Simulation summary

a-SiN₁.₃₃₃, Ti interstitial (Tiᵢ), arithmetic mean over sites | HSE06 (remark: this method missed its lab check in oxides; a learned potential made the glass) | E_t − E_V, vertical transition +1 → 0 3.22 eV | unrelaxed charge transition level, energy below E_CBM, +1 → 0 in the +1 geometry 0.99 eV | E_t − E_V, vertical transition 0 → +1 1.91 eV | unrelaxed charge transition level, energy below E_CBM, 0 → +1 in the 0 geometry 2.25 eV
amorphous Al2O3, Pd on Al's site, mean over sites | HSE06 (remark: this method missed its lab check; a learned potential made the glass) | E_t − E_V, vertical transition -1 → 0 0.48 eV | unrelaxed charge transition level, energy below E_CBM, -1 → 0 in the -1 geometry 4.99 eV | E_t − E_V, vertical transition -2 → -1 2.00 eV | unrelaxed charge transition level, energy below E_CBM, -2 → -1 in the -2 geometry 3.46 eV | E_t − E_V, vertical transition -3 → -2 3.01 eV | unrelaxed charge transition level, energy below E_CBM, -3 → -2 in the -3 geometry 2.45 eV
amorphous AlN, Mo on Al's site, mean over sites | HSE06 (remark: this method missed its lab check in oxides; a learned potential made the glass; often inside a band) | E_t − E_V, vertical transition +2 → +3 -0.48 eV | unrelaxed charge transition level, energy below E_CBM, +2 → +3 in the +2 geometry 4.01 eV | E_t − E_V, vertical transition 0 → -1 3.44 eV | unrelaxed charge transition level, energy below E_CBM, 0 → -1 in the 0 geometry 0.06 eV
amorphous InGaZnO4, interstitial O, mean over sites | HSE06 (remark: this method missed its lab check; a learned potential made the glass; only 3 of 6 sites gave a value) | E_t − E_V, vertical transition -2 → -1 0.31 eV | unrelaxed charge transition level, energy below E_CBM, -2 → -1 in the -2 geometry 2.32 eV
amorphous LaAlO3, Fe on Al's site, mean over sites | HSE06 (remark: this method missed its lab check; a learned potential made the glass) | E_t − E_V, vertical transition -2 → -1 3.31 eV | unrelaxed charge transition level, energy below E_CBM, -2 → -1 in the -2 geometry 1.96 eV
a-ZrO₂, Ti at the Zr position (TiZr), arithmetic mean over sites | HSE06 (remark: this method missed its lab check; a learned potential made the glass; only 1 of 6 sites gave a value) | E_t − E_V, vertical transition -1 → -2 5.28 eV | unrelaxed charge transition level, energy below E_CBM, -1 → -2 in the -1 geometry -0.30 eV
a-Si₄N₂O₅, Bi at the Si position (BiSi), arithmetic mean over sites | HSE06 (remark: this method missed its lab check in oxides; a learned potential made the glass; HSE06 spreads holes too much in silica; only 3 of 6 sites gave a value) | E_t − E_V, vertical transition -1 → -2 5.97 eV | unrelaxed charge transition level, energy below E_CBM, -1 → -2 in the -1 geometry -0.53 eV
amorphous WO3, Ce on W's site, mean over sites | HSE06 (remark: this method missed its lab check; a learned potential made the glass) | E_t − E_V, vertical transition 0 → -1 3.61 eV | unrelaxed charge transition level, energy below E_CBM, 0 → -1 in the 0 geometry 0.21 eV | E_t − E_V, vertical transition -3 → -2 1.66 eV | unrelaxed charge transition level, energy below E_CBM, -3 → -2 in the -3 geometry 2.15 eV
a-In₂O₃, Se at the In position (SeIn), arithmetic mean over sites | HSE06 (remark: this method missed its lab check; a learned potential made the glass) | E_t − E_V, vertical transition +2 → +1 1.65 eV | unrelaxed charge transition level, energy below E_CBM, +2 → +1 in the +2 geometry 0.45 eV | E_t − E_V, vertical transition 0 → +1 0.53 eV | unrelaxed charge transition level, energy below E_CBM, 0 → +1 in the 0 geometry 1.58 eV
amorphous HfAl2O5, interstitial O, mean over sites | HSE06 (remark: this method missed its lab check; a learned potential made the glass) | E_t − E_V, vertical transition -1 → -2 3.94 eV | unrelaxed charge transition level, energy below E_CBM, -1 → -2 in the -1 geometry 1.79 eV
a-GeO₂, P at the O position (PO), arithmetic mean over sites | HSE06 (remark: this method missed its lab check; a learned potential made the glass) | E_t − E_V, vertical transition 0 → +1 1.08 eV | unrelaxed charge transition level, energy below E_CBM, 0 → +1 in the 0 geometry 4.13 eV | E_t − E_V, vertical transition -1 → 0 2.27 eV | unrelaxed charge transition level, energy below E_CBM, -1 → 0 in the -1 geometry 2.96 eV
a-SrTiO₃, C at the O position (CO), arithmetic mean over sites | HSE06 (remark: this method missed its lab check; a learned potential made the glass; only 1 of 6 sites gave a value) | E_t − E_V, vertical transition 0 → -1 5.25 eV | unrelaxed charge transition level, energy below E_CBM, 0 → -1 in the 0 geometry -0.28 eV